DFT-r2SCAN gives Cu1 Ni9 Zr2 (space group #123) a field gradient Vzz (Cu) of 0.44 ×10²¹ V/m², a field gradient's asymmetry (Cu) of 0.00, a quadrupole coupling size (Cu) of 2.35 MHz and a highest NQR line (Cu) of 1.17 MHz.

DFT-r2SCAN predicts that a (0001)-oriented surface of Al10 O16 Zn1 (space group #160) has a surface energy of 1.3 J/m2.

PET-OMAD-S (machine-learned potential) predicts that As2 Ba1 Cu1 Mg1 (space group #119) (remark: without LO-TO splitting) has a top optical phonon of 295 cm-1.

DFT-HSE06 gives the H$_\text{i}$ defect in Ag2 Mg1 S4 Sn1 (space group #111) (remark: further charges may be stable) a transition level above valence band (+1/0) of 1.55 eV and a transition level below conduction band (+1/0) of 0.04 eV.

DFT-HSE06 gives C$_{4}$H$_{17}$B$_{11}$ (space group #11) a computed band gap of 4.3 eV.

DFT-r2SCAN predicts that Zr4C2O3 (space group R-3m) has an energy of formation of -2.2 eV/atom.

vdW-DF3-opt2 gives Ag1 Co2 Zr2 (space group #127) a density of states within about 0.2 eV of the Fermi level of 0.935 states/eV per atom.

DFT-HSE06 predicts that CuIn2S4 (space group Imma) has a computed band gap of 1.4 eV.

DFT-r2SCAN gives Au1 Lu1 O2 (space group #194) (remark: doubtful: two programs disagree under PBEsol) a birefringence (extraordinary less ordinary index) of -0.148.

DFT-PBEsol predicts that ZrAg6Al2 (space group I4/mmm) has a shear modulus of 41 GPa and a Young's modulus of 110 GPa.

AM05 predicts that Ag2 Ca1 Ni2 Si4 Sr1 (space group #21) has a volume of 17 Å³/atom.

DFT-r2SCAN gives Mg1 O3 Sn1 (space group #11) a mean electronic relative permittivity of 3.241 and a long-wavelength refractive index (mean over directions) of 1.800.

DFT-r2SCAN predicts that Ag1 Bi1 Ca1 (space group #186) has a density of 7.43 g/cm³, an energy above competing phases of -26 meV/atom and a cohesive energy of 3.06 eV/atom.

DFT-r2SCAN gives Sr2CaRh4As3 (space group P-4m2) a states at the Fermi level of 0.40 per eV per atom.

DFT-PBEsol gives Ga1 O4 Sb1 (space group #13) a volume of 11 Å³/atom.

DFT (LDA) gives Cu4Ge2Se3S3 (space group Pmm2) (1 + 1 superlattice) a density of states within about 0.4 eV of the Fermi level of 0.179 states/eV per atom.